DFT-r2SCAN predicts that tetragonal VCrRh₆ [No. 123] has a cell volume V (Z = 1) of 108.2 Å³.
PET-OMAD-S (machine-learned potential) gives HfZr3Si8 [Amm2] a cell volume (24 atoms) of 388.8 Å³.
HISS predicts that tetragonal LaAg₂SnGe [No. 107] has a unit cell volume of 227.0 Å³ and a number of atoms in the cell of 10.
DFT-HSE06 gives Ca3UO6 [P21/c] a cell volume of 282.0 Å³, a number of atoms in the cell of 20 and a volume per atom of 14.10 Å³.
DFT-r2SCAN predicts that MgAgZn2Se4 [P1] has a unit-cell volume (Z = 2) of 391.0 Å³ and a volume per atom of 24.44 Å³.
HSE12s predicts that SrCa2Si [P4/mmm] has a unit-cell volume of 140.1 Å³ and a number of atoms in the cell of 4.
DFT-HSE06 predicts that triclinic NaLi₃(SO₄)₂ [No. 1] has a volume of the conventional unit cell of 180.3 Å³ and a number of formula units Z of 1.
DFT-PBEsol predicts that orthorhombic copper diselenide (CuSe₂) [No. 58] has a volume of the unit cell (6 atoms) of 113.2 Å³ and a volume per atom of 18.86 Å³.
DFT-r2SCAN predicts that orthorhombic Sc₃SiB₅ [No. 74] has a unit cell volume (36 atoms) of 395.3 Å³.
DFT-PBE gives diamond-cubic germanium a conventional cell volume of 191.4 Å³ and a number of atoms in the cell of 8.
DFT-PBEsol gives orthorhombic WMo [No. 65] a unit-cell volume of 62.17 Å³ and a number of formula units Z of 2.
DFT-r2SCAN predicts that hexagonal YCuIn [No. 194] has a unit cell volume of 129.4 Å³, a number of atoms in the cell of 6 and a volume per atom of 21.56 Å³.
vdW-DF3-opt2 gives trigonal silicon(IV) oxide (SiO₂) [No. 164] a volume of the conventional unit cell of 28.61 Å³, a number of formula units Z of 1 and a volume per atom of 9.535 Å³.
DFT-r2SCAN predicts that KLiMn2As2 [P4/nmm] has a cell volume of 257.0 Å³ and a number of formula units Z of 2.
DFT-r2SCAN gives monoclinic Pt₂NiCo₃ [No. 12] a cell volume of 150.4 Å³ and a number of atoms in the cell of 12.
DFT-r2SCAN gives orthorhombic V₃Ni₁₃Cu₂ [No. 65] a cell volume (Z = 2) of 389.9 Å³.